DFT results

Task: estimate the PET-OMAD-S+D3(BJ) (machine-learned potential) result for Bi4Se3Te3 in P2/m.
Answer: volume of the conventional unit cell 290.4 Å³, number of formula units Z 1 and volume per atom 29.04 Å³

Q: What does LDA give for PdMoTiHf in P4mm?
A: The volume of the conventional unit cell is 63.96 Å³ and the number of atoms in the cell is 4.

Q: What does r2SCAN give for SrHOCl in P3m1?
A: The volume of the conventional unit cell is 73.57 Å³ and the number of formula units Z is 1.

Q: What does PBEsol give for CdMn2SSe2 in Imm2 (remark: not the ground state)?
A: The volume of the conventional unit cell is 295.3 Å³, the number of atoms in the cell is 12 and the volume per atom is 24.61 Å³.

Q: What does LDA give for AlSc2YN4 in R3m?
A: The volume of the conventional unit cell (hexagonal axes) is 262.8 Å³ and the number of atoms in the cell is 24.

Task: estimate the r2SCAN result for HoPdSb in F-43m.
Answer: volume of the conventional unit cell 279.2 Å³ and number of atoms in the cell 12

Task: estimate the r2SCAN result for ZnEu in P4/mmm.
Answer: volume of the conventional unit cell (Z = 1) 51.70 Å³

Task: estimate the r2SCAN result for NbDyPb2O6 in R3.
Answer: volume of the conventional unit cell (hexagonal axes, 30 atoms) 441.9 Å³

Q: What does PET-OMAD-S (machine-learned potential) give for VCu3O3Te in R3m?
A: The volume of the conventional unit cell (hexagonal axes, 24 atoms) is 384.4 Å³ and the volume per atom is 16.02 Å³.

Task: estimate the MACE-MPA-0 (machine-learned potential) result for Zn8S7Te in P3m1.
Answer: volume of the conventional unit cell 339.3 Å³, number of formula units Z 1 and volume per atom 21.21 Å³

Task: estimate the PET-MAD-S 1.6 (machine-learned potential) result for AuCs2Cl in R3m.
Answer: volume of the conventional unit cell (hexagonal axes, Z = 3) 530.9 Å³

Task: estimate the optB86b-vdW result for Bi2S3 in C2/m.
Answer: volume of the conventional unit cell (10 atoms) 260.3 Å³ and volume per atom 26.03 Å³

Q: What does r2SCAN give for NbTiCSi in R3m?
A: The volume of the conventional unit cell (hexagonal axes, Z = 3) is 163.3 Å³.

Task: estimate the PBEsol result for SbFeO3 in R3c (remark: not the ground state).
Answer: volume of the conventional unit cell (hexagonal axes, 30 atoms) 375.3 Å³ and volume per atom 12.51 Å³

Q: What does r2SCAN give for InCuSeS in Cc?
A: The volume of the conventional unit cell is 365.1 Å³ and the number of formula units Z is 4.

Q: What does HSE06 give for AuPtAg10 in Fmmm?
A: The volume of the conventional unit cell (48 atoms) is 834.5 Å³.

Q: What does PBE+D3 give for SbO2 in I41/amd?
A: The volume of the conventional unit cell is 187.9 Å³ and the number of atoms in the cell is 12.

Q: What does r2SCAN give for Al3Ga2P2Sb3 in Cm?
A: The volume of the conventional unit cell (20 atoms) is 509.1 Å³.

Q: What does r2SCAN give for AlFeV10 in P-3m1?
A: The volume of the conventional unit cell is 160.6 Å³ and the number of formula units Z is 1.

Q: What does r2SCAN give for Mg3BaSiN4 in I41/a?
A: The volume of the conventional unit cell (144 atoms) is 1878 Å³.

Q: What does PBEsol give for Cu3AsSe4 in I-42m?
A: The volume of the conventional unit cell is 338.2 Å³ and the number of formula units Z is 2.

Task: estimate the r2SCAN result for Y6O in P-31m.
Answer: volume of the conventional unit cell (Z = 1) 195.2 Å³

Task: estimate the PBEsol result for Fe2Ni in Cmme.
Answer: volume of the conventional unit cell (12 atoms) 130.1 Å³

Q: What does MACE-MPA-0+D3(BJ) (machine-learned potential) give for ZnPbSeTe in R3m?
A: The volume of the conventional unit cell (hexagonal axes, 12 atoms) is 388.3 Å³.